DFT results

SrTlO6Br in No. 149 by HSE06 (remark: doubtful: two programs disagree under PBEsol) => unit-cell volume 130.8 Å³, number of formula units Z 1
ordered Ge0.25Si0.75 in No. 67 by r2SCAN => volume of the unit cell 350.2 Å³, number of atoms in the cell 16
hcp Ru in P63/mmc by r2SCAN => unit cell volume (2 atoms) 26.97 Å³, volume per atom 13.49 Å³
8H-ZnS by PBE+D3 => cell volume (16 atoms) 312.0 Å³, volume per atom 19.50 Å³
A15 Nb3Ge in No. 223 by PBEsol => unit cell volume 133.0 Å³, number of atoms in the cell 8, volume per atom 16.63 Å³
CsPaTeO6 in Imma by r2SCAN => volume of the conventional unit cell (Z = 4) 641.2 Å³, volume per atom 17.81 Å³
Y3GaS6 in Cmc21 by r2SCAN => unit-cell volume (40 atoms) 915.7 Å³, volume per atom 22.89 Å³
HfTiMoPt in No. 99 by r2SCAN+rVV10 => conventional cell volume 66.73 Å³, number of formula units Z 1, volume per atom 16.68 Å³
ZnHfBi in P4/nmm by HISS => cell volume V (Z = 2) 133.7 Å³
Sc2GeSi in No. 38 by r2SCAN+rVV10 => conventional cell volume 147.3 Å³, number of formula units Z 2
Ga2Se2S3 in C2/m by MACE-MPA-0+D3(BJ) (machine-learned potential) => cell volume V 317.4 Å³, number of atoms in the cell 14
CaGe in No. 63 by PET-OMat-S (machine-learned potential) => conventional cell volume 201.1 Å³, number of formula units Z 4, volume per atom 25.14 Å³
OsTeSe in No. 10 by r2SCAN => unit-cell volume 126.8 Å³, number of atoms in the cell 6, volume per atom 21.14 Å³
NdPdSn in No. 189 by BEEF-vdW => volume of the unit cell (Z = 3) 214.5 Å³, volume per atom 23.83 Å³
SnGe2S3 in P3m1 by r2SCAN (remark: doubtful: it relaxed to a cell whose proportions differ from the given one's by over 8%) => cell volume V 136.6 Å³, number of formula units Z 1
CdMgZnTe3 in No. 8 by SevenNet-0 (machine-learned potential) => cell volume V 399.9 Å³, number of atoms in the cell 12